DFT results

According to r²SCAN, Y2PtCu (Pmc2_1) has an interband ε2 (0.5 eV) of 73, an interband ε2 (0.75 eV) of 56, an interband ε2 (1 eV) of 39, an interband ε2 (1.25 eV) of 29, an interband ε2 (1.5 eV) of 22 and an interband ε2 (2 eV) of 12.
According to r²SCAN, RuRhPt2 (P4mm) has an interband ε2 (0.5 eV) of 265, an interband ε2 (0.75 eV) of 153, an interband ε2 (1 eV) of 102, an interband ε2 (1.25 eV) of 69, an interband ε2 (1.5 eV) of 45 and an interband ε2 (2 eV) of 28.
At the r²SCAN level, Ni12SiB5 (Immm) shows an interband ε2 (3 eV) of 9.8 and an interband ε2 (5 eV) of 7.6.
At the r²SCAN level, B2 ScAl (Pm-3m) shows an interband ε2 (0.5 eV) of 7.3, an interband ε2 (0.75 eV) of 12, an interband ε2 (1 eV) of 16, an interband ε2 (1.25 eV) of 22, an interband ε2 (1.5 eV) of 36 and an interband ε2 (2 eV) of 31.
At the r²SCAN level, Ti3S4 (P6_3/m) shows an interband ε2 (3 eV) of 4.8 and an interband ε2 (5 eV) of 6.7.
At the r²SCAN level, Ba2AgO2F2 (I4/mmm) shows an interband ε2 (3 eV) of 0.53 and an interband ε2 (5 eV) of 0.71.
At the r²SCAN level, SrCaZn2Ge2 (P-3m1) shows an interband ε2 (3 eV) of 9.2 and an interband ε2 (5 eV) of 6.7.
According to r²SCAN, Ca2PtZn7 (P-4m2) has an interband ε2 (0.5 eV) of 126, an interband ε2 (0.75 eV) of 88, an interband ε2 (1 eV) of 39, an interband ε2 (1.25 eV) of 24, an interband ε2 (1.5 eV) of 20 and an interband ε2 (2 eV) of 8.4.
According to r²SCAN, Sc2Se (Cmcm) has an interband ε2 (3 eV) of 7.0 and an interband ε2 (5 eV) of 6.5.
At the r²SCAN level, BaMgIn2Sn (Imm2) shows an interband ε2 (0.5 eV) of 40, an interband ε2 (0.75 eV) of 26, an interband ε2 (1 eV) of 25, an interband ε2 (1.25 eV) of 26, an interband ε2 (1.5 eV) of 23 and an interband ε2 (2 eV) of 25.
According to r²SCAN, Hf4AlGeC2 (P-6m2) has an interband ε2 (0.5 eV) of 30, an interband ε2 (0.75 eV) of 27, an interband ε2 (1 eV) of 30, an interband ε2 (1.25 eV) of 25, an interband ε2 (1.5 eV) of 22 and an interband ε2 (2 eV) of 14.
At the r2SCAN+rVV10 level, Mg2InSb2 (P-3m1) shows an interband ε2 (0.5 eV) of 0.93, an interband ε2 (0.75 eV) of 3.8, an interband ε2 (1 eV) of 11, an interband ε2 (1.25 eV) of 17, an interband ε2 (1.5 eV) of 15 and an interband ε2 (2 eV) of 11.
At the r²SCAN level, LiRh3Cd4 (I4/mmm) shows an interband ε2 (3 eV) of 8.7 and an interband ε2 (5 eV) of 5.1.
According to r²SCAN, YScAg4 (Cmmm) has an interband ε2 (3 eV) of 8.8 and an interband ε2 (5 eV) of 6.2.
According to r²SCAN, Ti2Co2Sn (R-3m) has an interband ε2 (3 eV) of 17 and an interband ε2 (5 eV) of 9.2.
According to r²SCAN, YbMgGe (Pnma) has an interband ε2 (0.5 eV) of 31, an interband ε2 (0.75 eV) of 16, an interband ε2 (1 eV) of 14, an interband ε2 (1.25 eV) of 11, an interband ε2 (1.5 eV) of 10 and an interband ε2 (2 eV) of 22.
According to r²SCAN, Li3Ag4Zn2 (P-3m1) has an interband ε2 (3 eV) of 1.1 and an interband ε2 (5 eV) of 4.1.
At the r²SCAN level, SrCuAlSi2 (I-4m2) shows an interband ε2 (0.5 eV) of 15, an interband ε2 (0.75 eV) of 12, an interband ε2 (1 eV) of 12, an interband ε2 (1.25 eV) of 12, an interband ε2 (1.5 eV) of 16 and an interband ε2 (2 eV) of 18.
At the r2SCAN+rVV10 level, HSeF (P1) shows an interband ε2 (0.5 eV) of 20, an interband ε2 (0.75 eV) of 14, an interband ε2 (1 eV) of 11, an interband ε2 (1.25 eV) of 9.2, an interband ε2 (1.5 eV) of 9.3 and an interband ε2 (2 eV) of 13.
At the r²SCAN level, Ba6Ag5Au (Cmmm) shows an interband ε2 (0.5 eV) of 5.4, an interband ε2 (0.75 eV) of 2.3, an interband ε2 (1 eV) of 2.4, an interband ε2 (1.25 eV) of 4.6, an interband ε2 (1.5 eV) of 6.3 and an interband ε2 (2 eV) of 4.9.
At the r2SCAN+rVV10 level, ZrTiTe4 (P2/m) shows an interband ε2 (3 eV) of 9.8 and an interband ε2 (5 eV) of 7.2.
According to r²SCAN, MgPdGa (P-6m2) has an interband ε2 (0.5 eV) of 26, an interband ε2 (0.75 eV) of 50, an interband ε2 (1 eV) of 29, an interband ε2 (1.25 eV) of 18, an interband ε2 (1.5 eV) of 19 and an interband ε2 (2 eV) of 20.
According to r2SCAN+rVV10, Hf4AsTe5 (C2/m) has an interband ε2 (0.5 eV) of 11, an interband ε2 (0.75 eV) of 7.3, an interband ε2 (1 eV) of 7.9, an interband ε2 (1.25 eV) of 17, an interband ε2 (1.5 eV) of 21 and an interband ε2 (2 eV) of 17.
At the r²SCAN level, Ag15In4Sn (P4/mmm) shows an interband ε2 (0.5 eV) of 50, an interband ε2 (0.75 eV) of 27, an interband ε2 (1 eV) of 32, an interband ε2 (1.25 eV) of 21, an interband ε2 (1.5 eV) of 15 and an interband ε2 (2 eV) of 5.6.
According to r²SCAN, TiTaNb3 (C2/m) has an interband ε2 (0.5 eV) of 166, an interband ε2 (0.75 eV) of 75, an interband ε2 (1 eV) of 40, an interband ε2 (1.25 eV) of 24, an interband ε2 (1.5 eV) of 16 and an interband ε2 (2 eV) of 13.
At the r²SCAN level, Co2TiIn (P4/mmm) shows an interband ε2 (3 eV) of 23 and an interband ε2 (5 eV) of 12.
At the r²SCAN level, ThPd6Pb (P4/mmm) shows an interband ε2 (3 eV) of 16 and an interband ε2 (5 eV) of 9.0.
According to r²SCAN, CoNiZn2 (P4/mmm) has an interband ε2 (0.5 eV) of 72, an interband ε2 (0.75 eV) of 67, an interband ε2 (1 eV) of 42, an interband ε2 (1.25 eV) of 41, an interband ε2 (1.5 eV) of 32 and an interband ε2 (2 eV) of 16.
According to r²SCAN, Hf3Au4Al2 (C2/m) has an interband ε2 (3 eV) of 12 and an interband ε2 (5 eV) of 9.4.
According to r2SCAN+rVV10, La4GeTe3 (Cmmm) has an interband ε2 (3 eV) of 5.3 and an interband ε2 (5 eV) of 9.2.
At the r²SCAN level, LuMn6Ge6 (P6/mmm) shows an interband ε2 (0.5 eV) of 58, an interband ε2 (0.75 eV) of 33, an interband ε2 (1 eV) of 32, an interband ε2 (1.25 eV) of 30, an interband ε2 (1.5 eV) of 28 and an interband ε2 (2 eV) of 25.
According to r²SCAN, WN (Cm) has an interband ε2 (0.5 eV) of 15, an interband ε2 (0.75 eV) of 12, an interband ε2 (1 eV) of 12, an interband ε2 (1.25 eV) of 16, an interband ε2 (1.5 eV) of 13 and an interband ε2 (2 eV) of 12.